Simulation summary

## theta-Al<sub>2</sub>O<sub>3</sub>, defect pair of a Si-for-Al substitution and an Al monovacancy
HSE06 results
remark: the host may rearrange around Si_Al–v_Al(-1)
complex binding energy (energy released on pairing) for Si<sub>Al</sub><sup>+</sup> + V<sub>Al</sub><sup>2-</sup> → (Si<sub>Al</sub>-V<sub>Al</sub>)<sup>-</sup>: 1.04 eV

## alpha-quartz SiO<sub>2</sub>, defect pair of a B-for-Si substitution and a Zr-for-Si substitution
r²SCAN results
remark: the host may rearrange around B_Si–Zr_Si(+1)
complex binding energy (energy released on pairing) for B<sub>Si</sub><sup>+</sup> + Zr<sub>Si</sub><sup>0</sup> → (B<sub>Si</sub>-Zr<sub>Si</sub>)<sup>+</sup>: 0.44 eV

## HfZrO4 (Pc), Ga on Hf's site next to W on Hf's site, an ordered alloy
HSE06 results
remark: a level of Ga_Hf–W_Hf may be missing
complex binding energy (energy released on pairing) for Ga<sub>Hf</sub><sup>0</sup> + W<sub>Hf</sub><sup>2+</sup> → (Ga<sub>Hf</sub>-W<sub>Hf</sub>)<sup>2+</sup>: 0.39 eV
complex binding energy (energy released on pairing) for Ga<sub>Hf</sub><sup>-</sup> + W<sub>Hf</sub><sup>2+</sup> → (Ga<sub>Hf</sub>-W<sub>Hf</sub>)<sup>+</sup>: 0.69 eV
complex binding energy (energy released on pairing) for Ga<sub>Hf</sub><sup>-</sup> + W<sub>Hf</sub><sup>+</sup> → (Ga<sub>Hf</sub>-W<sub>Hf</sub>)<sup>0</sup>: 0.42 eV
complex binding energy (energy released on pairing) for Ga<sub>Hf</sub><sup>-</sup> + W<sub>Hf</sub><sup>0</sup> → (Ga<sub>Hf</sub>-W<sub>Hf</sub>)<sup>-</sup>: 0.05 eV
complex binding energy (energy released on pairing) for Ga<sub>Hf</sub><sup>-</sup> + W<sub>Hf</sub><sup>-</sup> → (Ga<sub>Hf</sub>-W<sub>Hf</sub>)<sup>2-</sup>: 0.00 eV

## CdTe, defect pair of a Cl-for-Te substitution and a Cd monovacancy
HSE06 results
complex binding energy (energy released on pairing) for Cl<sub>Te</sub><sup>+</sup> + V<sub>Cd</sub><sup>0</sup> → (Cl<sub>Te</sub>-V<sub>Cd</sub>)<sup>+</sup>: 0.62 eV
complex binding energy (energy released on pairing) for Cl<sub>Te</sub><sup>+</sup> + V<sub>Cd</sub><sup>2-</sup> → (Cl<sub>Te</sub>-V<sub>Cd</sub>)<sup>-</sup>: 1.07 eV